First-principles data

| Crystal | Symmetry | Method | Result |
|---|---|---|---|
| LaAl$_{2}$B$_{2}$ | P-3m1 | rMS-RPBEl | unit cell volume 83.04 Å³; number of formula units Z 1 |
| TiMoN$_{2}$ | P3m1 | PBE | unit cell volume 48.33 Å³; number of formula units Z 1 |
| Ca$_{3}$Zn$_{2}$Cd$_{2}$ | Immm | PET-MAD-S 1.6 (machine-learned potential) | unit cell volume (14 atoms) 362.3 Å³; volume per atom 25.88 Å³ |
| potassium phosphate tribasic (K$_{3}$PO$_{4}$) | Pnma | r2SCAN | unit cell volume 512.3 Å³; number of formula units Z 4 |
| tantalum trialuminide (TaAl$_{3}$) | Pm-3m | r2SCAN | unit cell volume 62.61 Å³; number of formula units Z 1; volume per atom 15.65 Å³ |
| GeBi$_{2}$Se$_{4}$ | I-4m2 | r²SCAN+rVV10 | unit cell volume 381.6 Å³; number of atoms in the cell 14; volume per atom 27.26 Å³ |
| InYAlN$_{3}$ | Cm | PBE | unit cell volume (24 atoms) 351.9 Å³; volume per atom 14.66 Å³ |
| ordered TlBr$_{0.8}$I$_{0.2}$ | C2/m | r2SCAN | unit cell volume (20 atoms) 768.9 Å³; volume per atom 38.44 Å³ |
| MgTiIrGa | F-43m | MACE-MPA-0+D3(BJ) (machine-learned potential) | unit cell volume 234.1 Å³; number of atoms in the cell 16 |
| Cr3RuAl4 | P4/mmm | r2SCAN | unit cell volume 112.0 Å³; number of formula units Z 1; volume per atom 14.00 Å³ |
| NiCuAl$_{2}$ | P4/mmm | BEEF-vdW | unit cell volume (Z = 1) 51.08 Å³ |
| Li2In | Cmcm | r2SCAN | unit cell volume (Z = 4) 223.0 Å³ |
| W$_{3}$TaSi$_{2}$C$_{6}$ | P3m1 | r2SCAN | unit cell volume 146.2 Å³; number of atoms in the cell 12; volume per atom 12.18 Å³ |
| Pd2SnPbF12 | R-3m | SevenNet-l3i5 (machine-learned potential) | unit cell volume (hexagonal axes, Z = 3) 647.1 Å³ |
| KNa$_{2}$Ag$_{2}$Cl$_{5}$ | Immm | r2SCAN | unit cell volume 465.2 Å³; number of formula units Z 2 |
| witherite (barium carbonate) | - | HSE06 | unit cell volume 308.6 Å³; number of formula units Z 4 |